HSE06 predicts that Np2 Pa1 Se6 Tl2 (space group C2/m, #12) has a theoretical band-gap energy of 1.9 eV. r²SCAN+rVV10 gives Br4 I2 K2 Li1 Sc1 (space group I4/m, #87) ((110) plane strained biaxially by -1.5%) a theoretical band-gap energy of 3.2 eV. HSE06 gives Ca1 Cr1 Li2 O4 (space group I-42m, #121) a theoretical band-gap energy of 4.1 eV. HSE06 predicts that PdGeTeO6 (space group P-31c) has a theoretical band-gap energy of 3.4 eV.